Calculated properties

Task: estimate the HSE06 result for HfZr2Cu in P4/mmm (+0.8% biaxial strain in the (001) plane).
Answer: lowest optical phonon at the zone centre (negative if imaginary) 98.67 cm⁻¹

Q: What does r2SCAN give for Y2InN in Cmcm?
A: The unscreened plasma energy of free electrons is 3.42 eV, the least unscreened plasma energy over polarisations is 2.40 eV, the lowest plasmon is 12.66 eV, the sunlight absorbed by an opaque piece is 52 %, the daylight through a 10 nm film is 30 % and the width of hyperbolic range is 0.00 eV.

Q: What does r2SCAN give for YMoN3 in C2/c?
A: The static dielectric constant is 17.5.

Q: What does r²SCAN+rVV10 give for a ruthenium(10-11) [P63/mmc]/scandium monosulfide (100) [Fm-3m] stack?
A: The work of separation is 2.81 J/m², the shortest distance across is 2.44 Å and the contact potential is 2.26 eV.